First-principles data

[PBE+D3] C15 GdIr2: total spin moment = 7.0 μB per formula unit
[hybrid DFT (HSE06)] Eu2ZnGe2OS6 in P-421m: net moment = 14.00 μB/formula unit
[DFT-PBEsol] cubic Ti16Ru15Sb in Fm-3m, #225: total spin moment = 0.00 μB/formula unit
[DFT-PBE] tetragonal V5B2As in I4/mcm, #140: net moment = 0.00 μB/formula unit
[PBEsol+SOC] NpIr2 in R-3m: total magnetic moment per formula unit = 0.00 μB
[DFT (r2SCAN)] triclinic Zn22Be3S24 in P1, #1: magnetic moment = 0.00 μB/formula unit
[r2SCAN+rVV10] cotunnite-type SnCl2 in Pnma: magnetic moment = 0.00 μB/formula unit
[r2SCAN+rVV10] rhombohedral Ag2Pb3Se4 in R-3m, #166: total spin moment = 0.00 μB per formula unit
[r2SCAN+rVV10] SbB2CO6 in P-1: total spin moment per formula unit = 0.00 μB
[hybrid DFT (HSE06)] trigonal Sc2Al4O9 in P-3c1, #165: total spin moment = 0.00 μB/formula unit
[r2SCAN+D4] CuCl2 in P21/c: total magnetic moment = 0.00 μB per formula unit
[r2SCAN+rVV10] monoclinic PdRuSbTe3 in Pm, #6: net magnetic moment = 0.00 μB/formula unit
[r2SCAN+rVV10] rhombohedral LiTl4Pa3Se8 in R-3m, #166: M_tot per f.u. = 0.00 μB
[DFT (r2SCAN)] tetragonal Ca5Ag2Sb in I4/mcm, #140: magnetic moment = 0.47 μB/formula unit
[DFT-PBE] cubic La4Ir3 in I-43d, #220: total spin moment = 0.00 μB per formula unit
[DFT (r2SCAN)] monoclinic TiNb3 in P2/m, #10: total spin moment = 0.00 μB/formula unit